DFT results

According to DFT (PBEsol), BaHfAs2O8 in P-3m1 has a C13 of 25.03 GPa, a C33 of 80.56 GPa, a C44 of 37.60 GPa, a ν (Hill average) of 0.260, a longitudinal sound speed in the polycrystalline material of 4.705 km/s and a S-wave velocity of the polycrystalline material of 2.679 km/s.